When rhombohedral K4Au7Ge2 in R-3m, #166 is calculated with r2SCAN, the C11 is 58.5 GPa, the C12 is 34.3 GPa, the C13 is 41.3 GPa, the C33 is 78.7 GPa, the C44 is 16.6 GPa and the C14 is -6.3 GPa.
When tetragonal MnPdP in P4/nmm, #129 is calculated with r2SCAN, the C11 is 213 GPa, the C12 is 94.9 GPa, the C13 is 126 GPa, the C33 is 319 GPa, the C44 is 36.7 GPa and the C66 is 44.7 GPa.
We ran r2SCAN on monoclinic Pd8Pt2Bi in C2/m, #12 and found that its C11 is 252 GPa, its C12 is 163 GPa, its C13 is 127 GPa, its C22 is 214 GPa, its C23 is 173 GPa and its C33 is 251 GPa.
When monoclinic BaBeSiO4 in Cm, #8 is calculated with r2SCAN, the C44 is 30.1 GPa, the C55 is 54.9 GPa, the C66 is 16.8 GPa, the C15 is 8.4 GPa, the C25 is 18.0 GPa and the C35 is 14.9 GPa.
When monoclinic BaRuV2O8 in C2/m, #12 is calculated with r2SCAN, the C46 is -8.2 GPa.
When hexagonal UNi2 in P63/mmc, #194 is calculated with r2SCAN, the C11 is 237 GPa, the C12 is 108 GPa, the C13 is 100 GPa, the C33 is 235 GPa and the C44 is 50.4 GPa.
When orthorhombic Y3Ag3Ga8 in Immm, #71 is calculated with r2SCAN, the C11 is 148 GPa, the C12 is 73.8 GPa, the C13 is 58.3 GPa, the C22 is 142 GPa, the C23 is 52.8 GPa and the C33 is 139 GPa.
When cubic IrPS in P213, #198 is calculated with r2SCAN, the C11 is 459 GPa, the C12 is 77.8 GPa and the C44 is 112 GPa.
When rhombohedral Na2Hf(OH)6 in R-3, #148 is calculated with r2SCAN+rVV10, the C15 is 1.2 GPa.
When BaAu2Ga5 in C2/m is calculated with r2SCAN, the C11 is 115 GPa, the C12 is 50.7 GPa, the C13 is 55.7 GPa, the C22 is 126 GPa, the C23 is 41.3 GPa and the C33 is 83.4 GPa.
When orthorhombic BaAu2SiSe4 in I222, #23 is calculated with r2SCAN+rVV10, the C11 is 82.9 GPa, the C12 is 35.5 GPa, the C13 is 20.9 GPa, the C22 is 37.0 GPa, the C23 is 25.8 GPa and the C33 is 46.5 GPa.
When tetragonal VNiIrGa in I-4m2, #119 is calculated with r2SCAN, the C11 is 294 GPa, the C12 is 178 GPa, the C13 is 208 GPa, the C33 is 319 GPa, the C44 is 99.9 GPa and the C66 is 125 GPa.
When RbCu2VS4 in Ama2 is calculated with r2SCAN, the C11 is 43.1 GPa, the C12 is 12.3 GPa, the C13 is 11.9 GPa, the C22 is 33.5 GPa, the C23 is 15.3 GPa and the C33 is 90.4 GPa.
When La4NiRh in P21/m is calculated with r2SCAN, the C44 is 15.0 GPa, the C55 is 19.2 GPa, the C66 is 1.9 GPa, the C15 is -6.3 GPa, the C25 is -1.1 GPa and the C35 is -4.0 GPa.
When rhombohedral Hf4C3P in R-3m, #166 is calculated with r2SCAN, the C11 is 421 GPa, the C12 is 105 GPa, the C13 is 115 GPa, the C33 is 410 GPa, the C44 is 175 GPa and the C14 is -15.4 GPa.
When monoclinic NiCoP4O12 in C2/c, #15 is calculated with r2SCAN+U, the C11 is 93.4 GPa, the C12 is 41.5 GPa, the C13 is 45.4 GPa, the C22 is 150 GPa, the C23 is 70.3 GPa and the C33 is 114 GPa.
When La3RhIrPdSn3 in P-6 is calculated with r2SCAN, the C11 is 143 GPa, the C12 is 64.3 GPa, the C13 is 79.3 GPa, the C33 is 162 GPa and the C44 is 46.5 GPa.
We ran r2SCAN on orthorhombic CaZnIn in Pnma, #62 and found that its C11 is 84.4 GPa, its C12 is 19.1 GPa, its C13 is 23.4 GPa, its C22 is 105 GPa, its C23 is 38.8 GPa and its C33 is 94.7 GPa.
We ran r2SCAN on orthorhombic Mn2SiB2 in Cmmm, #65 and found that its C44 is 133 GPa, its C55 is 135 GPa and its C66 is 141 GPa.
We ran r2SCAN+rVV10 on triclinic C4H5IN4O2 in P-1, #2 and found that its C24 is 1.6 GPa, its C25 is -0.5 GPa, its C26 is 6.1 GPa, its C34 is 2.4 GPa, its C35 is -8.3 GPa and its C36 is 0.0 GPa.
When BaWO4 in P21/c is calculated with r2SCAN, the C44 is 29.3 GPa, the C55 is 22.1 GPa, the C66 is 42.5 GPa, the C15 is -12.6 GPa, the C25 is -17.6 GPa and the C35 is -23.7 GPa.
We ran r2SCAN on rhombohedral Ca3RhO6 in R-3, #148 and found that its C11 is 191 GPa, its C12 is 75.4 GPa, its C13 is 86.0 GPa, its C33 is 146 GPa, its C44 is 41.2 GPa and its C14 is 0.5 GPa.
We ran r2SCAN on monoclinic LiAgF4 in C2/c, #15 and found that its C44 is 32.4 GPa, its C55 is 31.4 GPa, its C66 is 14.0 GPa, its C15 is 4.9 GPa, its C25 is 1.9 GPa and its C35 is 8.1 GPa.
When rhombohedral Mg2Ni3As in R-3m, #166 is calculated with r2SCAN, the C11 is 222 GPa, the C12 is 74.0 GPa, the C13 is 80.7 GPa, the C33 is 278 GPa, the C44 is 61.5 GPa and the C14 is 9.8 GPa.
We ran r2SCAN on orthorhombic Au3ZnGa2 in Pmmn, #59 and found that its C11 is 111 GPa, its C12 is 85.8 GPa, its C13 is 78.6 GPa, its C22 is 108 GPa, its C23 is 80.1 GPa and its C33 is 244 GPa.
We ran r2SCAN on orthorhombic La3Pd3Al8 in Immm, #71 and found that its C44 is 55.3 GPa, its C55 is 62.3 GPa and its C66 is 65.2 GPa.
When monoclinic BaAuO2 in C2/m, #12 is calculated with r2SCAN, the C46 is 9.8 GPa.
We ran r2SCAN and HSE06 on monoclinic SrLaZnRuO6 in Pc, #7 and found that its C44 is 78.9 GPa, its C55 is 74.9 GPa, its C66 is 51.8 GPa, its C15 is -4.8 GPa, its C25 is -0.2 GPa and its C35 is 1.6 GPa.
We ran r2SCAN+rVV10 on tetragonal Sn4SbSe3 in I4/mmm, #139 and found that its C11 is 118 GPa, its C12 is 39.1 GPa, its C13 is 14.6 GPa, its C33 is 127 GPa, its C44 is 14.9 GPa and its C66 is 14.6 GPa.
When orthorhombic La2AuN in Cmcm, #63 is calculated with r2SCAN, the C11 is 112 GPa, the C12 is 58.4 GPa, the C13 is 57.1 GPa, the C22 is 159 GPa, the C23 is 66.2 GPa and the C33 is 146 GPa.
When orthorhombic BaAg2GeTe4 in I222, #23 is calculated with r2SCAN+rVV10, the C11 is 78.1 GPa, the C12 is 32.9 GPa, the C13 is 22.8 GPa, the C22 is 34.7 GPa, the C23 is 18.4 GPa and the C33 is 36.9 GPa.
When orthorhombic Sr4MnN4 in Pnma, #62 is calculated with r2SCAN, the C11 is 67.8 GPa, the C12 is 44.6 GPa, the C13 is 31.9 GPa, the C22 is 133 GPa, the C23 is 40.1 GPa and the C33 is 89.7 GPa.